Within DFT (r2SCAN), orthorhombic Al1 N1 Sc3 in Cmmm is found to have a conventional cell volume (Z = 4) of 345.6 Å³ and a volume per atom of 17.28 Å³. Within DFT (PBE), fluorite TiO$_{2}$ in Fm$\bar{3}$m is found to have a conventional cell volume of 113.1 Å³, a number of formula units Z of 4 and a volume per atom of 9.426 Å³.